DFT results

According to SevenNet-l3i5 (machine-learned potential), Al3 Ir1 Ta2 in P6<sub>3</sub>/mmc has a conventional cell volume of 186.9 Å³ and a number of atoms in the cell of 12.